Calculated properties

## orthorhombic LiSn2Br6 (Pnnm)
r2SCAN+rVV10 results
T_vis of a 10 nm film: 86 %
spectral width of the hyperbolic regime: 0.30 eV
average imaginary part of the interband relative permittivity (800–2500 nm): 1.3